Within r²SCAN + SOC, electrons in K3Ta3O12B2 (space group P-62m) is found to have a peak relaxation-time-normalized power factor at 300 K of 4.8 ×10¹⁰ W/(m K² s), a peak relaxation-time-normalized power factor at 600 K of 14 ×10¹⁰ W/(m K² s) and a peak relaxation-time-normalized power factor at 900 K of 27 ×10¹⁰ W/(m K² s).